Cs3Re3S4I4 (Fm-3m) | r2SCAN and r2SCAN+rVV10 | highest polar LO phonon frequency 403 cm-1
Sc6NiRh2 (Fmmm) | r2SCAN meta-GGA | bare plasma frequency ω_pl 3.24 eV | root-mean-square Fermi velocity 3.31 ×10⁵ m/s | λ × ρ_0 17.8 ×10⁻¹⁶ Ω m² | ω_p,min 2.73 eV | highest plasma frequency ω_p in any direction 3.48 eV | resistivity × MFP along the best axis 16.5 ×10⁻¹⁶ Ω m²
monolayer PdS2 stacked on monolayer WS2 | r2SCAN+rVV10 with HSE06 band edges (remark: this method failed a lab check: barrier for holes) | ΔE_v (bottom layer relative to the top layer) 0.360 eV
ZrHfCu (P4/nmm) | r2SCAN meta-GGA | density of states within about 0.2 eV of the Fermi energy 0.520 states/eV per atom
BaTi2Te4 (C2/m), (31-1) face | r2SCAN meta-GGA | surface energy per unit area 0.28 J/m²
La2MgGeO6 (R-3), N on O's site | r2SCAN with HSE06 band edges | 300 K emission peak width (FWHM) for capture of a CBM electron by the 0 charge state 0.61 eV
inverse Heusler TiFe2Co | r2SCAN meta-GGA | bulk modulus 162 GPa
C7H8BBrO3 (P-1) | r2SCAN+rVV10 | C 2p electron count per atom (filled states) 2.8 | C 2p-band center vs. VBM (occupied states) -4.91 eV | H 1s electron count per atom (filled states) 0.6 | H 1s-band center vs. VBM (occupied states) -5.95 eV | B 2p electron count per atom (filled states) 1.3 | B 2p-band center vs. VBM (occupied states) -5.37 eV
VMn3Se6 (R-3), biaxially strained by +1.6% in the (0001) plane | OFR2 | density of states within about 0.2 eV of the Fermi energy 0.523 states/eV per atom | electron spin polarization in an energy window around E_F 98.61 % | maximum local spin moment 4.064 μB
BaGaIO6 (P312) | r2SCAN meta-GGA | conduction-band density-of-states effective mass 0.60 m0 | N_C (300 K) 1.2e+19 per cm³ | gap to the next-higher conduction band 3.42 eV | effective mass of holes 4.6 m0 | hole DOS effective mass 13 m0 | 300 K effective density of valence-band states N_V 1.2e+21 per cm³
ordered In0.75Al0.25Sb (I-42m) | r2SCAN+rVV10 | E_hull 1 meV/atom | cohesion energy 3.07 eV atom⁻¹ | calculated density 5.37 g/cc | formation energy per atom including spin-orbit coupling -0.211 eV atom⁻¹
BaMoO3 (R-3m), double counting: following, bands: r2scan, kelvin: 600 | r2SCAN+DMFT at 600 K | share of the density of states projected onto magnetic ions at the poorer gap edge in dynamical mean-field theory (0 if there is no gap or a wide band sets it) 0.00 %
BaB2Se6 (Cmce), interstitial H (H(i)) | DD-RSH-CAM | ε(+1/−1) − E_v 1.23 eV | E_c − ε(+1/−1) 1.98 eV
Na3TlO2 (Pnma), holes | r2SCAN + SOC | thermoelectric power at room temperature and a carrier density of 1e+18 cm⁻³ 690 μV K⁻¹ | thermoelectric power at room temperature and a carrier density of 1e+19 cm⁻³ 492 μV K⁻¹ | thermoelectric power at room temperature and a carrier density of 1e+20 cm⁻³ 293 μV K⁻¹ | thermoelectric power at room temperature and a carrier density of 1e+21 cm⁻³ 98 μV K⁻¹
InS (P-6m2) | r2SCAN and r2SCAN+rVV10 | high-frequency relative permittivity 6.25 | ionic contribution to the dielectric constant 2.53 | refractive index 2.50 | birefringence 0.126 | sub-bandgap reflectance 0.184 | electronic part of the polarisability (α_el) 8.00 Å³ per formula unit
Ti4ZnC2Sb (P-6m2) | r2SCAN meta-GGA | Sb 5s electron count per atom (filled states) 1.6 | centre of gravity of the occupied Sb 5s states with respect to the Fermi energy -10.42 eV | Sb 5p electron count per atom (filled states) 3.5
Y3Co2Sn4 (C2/m) | r2SCAN meta-GGA | elastic tensor component C11 116 GPa | elastic tensor component C12 68.1 GPa | elastic tensor component C13 31.0 GPa | elastic tensor component C22 151 GPa | elastic tensor component C23 35.0 GPa | elastic tensor component C33 161 GPa
Fe2CdSi (P4/mmm) | DFT (PBEsol) | density of states within about 0.2 eV of the Fermi energy 0.915 states/eV per atom | mean Fermi speed 2.959 10⁵ m/s | electron spin polarization in an energy window around E_F -48.50 % | shear modulus (VRH average) 80.12 GPa | aggregate Young's modulus Y (VRH) 205.3 GPa | C11 274.1 GPa
cubic AlP, substitutional Mg on the Al site (MgAl), in the growth environment that most promotes this defect | r2SCAN with HSE06 band edges (remark: further charges may be stable) | defect formation energy E^f for a mid-gap Fermi level 0.83 eV
Tl3NbSe4 (I-43m) | r2SCAN and r2SCAN+rVV10 (remark: signs depend on the cell's orientation) | electro-optic tensor element r41 -1.21 pm/V
K2GeBr4 (C2/m) | HSE06 hybrid DFT | average volume per atom 33.1 Å^3/atom
Ca2LaSbO6 (P2_1/c) | r2SCAN meta-GGA | shear modulus μ 62 GPa | modulus of elasticity 160 GPa
La3GeSb (Cmcm) | r2SCAN+rVV10 | worst-axis ρ_0λ 40.2 ×10⁻¹⁶ Ω m² | spin polarization P of the electric current 17 %
Cd2ZnSeTe2 (Cmc2_1) | WC (remark: doubtful: it includes the strain energy of another functional's geometry) | ΔE_f -0.39 eV atom⁻¹
Nb3Ba on amorphous ZrO2 | r2SCAN with HSE06 band edges (remark: a learned potential made the glass; doubtful) | E_F − E_v at the interface 4.35 eV
Ti3AlC4 (Pm-3m) | r2SCAN meta-GGA | bulk modulus 246 GPa
CsGeClF2 (P21/m) | r2SCAN+rVV10 shifted to the HSE06 gap | threshold energy for direct absorption of 1 per micrometer 4.48 eV | computed absorption onset energy minus bandgap 0.00 eV | threshold energy for direct absorption of 10 per micrometer 4.94 eV | α_dir(589 nm) 0.00 per μm | ideal solar cell efficiency η (thickness L = 0.5 μm, direct absorption) 0.0 %
Im-3m Li(110) on Cmcm HfGe2(021) | r2SCAN+rVV10 | work of separation 1.83 J/m² | shortest nearest-neighbour distance across the interface 2.51 Å | interfacial contact potential -1.50 eV
YScAuAg (P4mm) | PET-OMAD-S (machine-learned potential) | bulk modulus 85 GPa
PuS2O9 (P-1) | r2SCAN+U | modulus of the Pu atomic spin moment with SO coupling 1.48 μB
In2SiTe (I-42d) | r2SCANh | computed direct band gap 1.23 eV | calculated density 5.04 g/cc | energy relative to competing phases 60 meV/atom
PrP5 (P2_1/m), calculated at 600 K | r2SCAN meta-GGA | 3rd-order/2nd-order force ratio in percent for thermal displacements with classical statistics 23 | percentage share of four-phonon interactions in the scattering of heat-conducting phonons 8 | off-diagonal contribution to lattice thermal conductivity in percent 5